Y2Sc2Rh in C2/c | DFT (r2SCAN) | site-projected magnetic moment of Y 0.12 μ_B | site-projected magnetic moment of Sc 0.07 μ_B
La<sub>2</sub>ZnRhO<sub>6</sub> in R-3, No. 148 | DFT (r2SCAN) | site-projected magnetic moment of Rh 0.52 μ_B
CsBaCrCl<sub>6</sub> in P312, No. 149 | r2SCAN+U+rVV10 | site-projected magnetic moment of Cr 2.75 μ_B
GdPt<sub>2</sub> in Fd-3m, No. 227 | DFT (r2SCAN) | site-projected magnetic moment of Gd 7.11 μ_B | site-projected magnetic moment of Pt -0.06 μ_B
TiFePt<sub>2</sub> in I4/mmm, No. 139 | DFT (r2SCAN) | site-projected magnetic moment of Ti -0.45 μ_B | site-projected magnetic moment of Fe 3.04 μ_B | site-projected magnetic moment of Pt 0.16 μ_B
Rb3Sc3CrSe8 in R-3m | r2SCAN+rVV10 | site-projected magnetic moment of Cr 2.91 μ_B
NaAg<sub>2</sub>CuF<sub>6</sub> in P2<sub>1</sub>/c, No. 14 | r2SCAN+U | site-projected magnetic moment of Ag 0.07 μ_B | site-projected magnetic moment of Cu 1.16 μ_B
Fr<sub>2</sub>MgZn<sub>3</sub>F<sub>12</sub> in R-3m, No. 166 | DFT (r2SCAN) | site-projected magnetic moment of Zn 0.23 μ_B
BaCa2LaRu in P4/mmm | DFT (r2SCAN) | site-projected magnetic moment of Ba 0.19 μ_B | site-projected magnetic moment of Ru 0.19 μ_B
NaBa<sub>3</sub>RuIrO<sub>9</sub> in P6<sub>3</sub>mc, No. 186 | DFT (r2SCAN) | site-projected magnetic moment of Ru 1.31 μ_B | site-projected magnetic moment of Ir -1.01 μ_B
TaFe<sub>4</sub>Cu in F-43m, No. 216 | DFT (r2SCAN) | site-projected magnetic moment of Ta -0.79 μ_B | site-projected magnetic moment of Fe 2.27 μ_B
RaCe2Te3 in P-3m1 | r2SCAN+rVV10 | site-projected magnetic moment of Ce 1.18 μ_B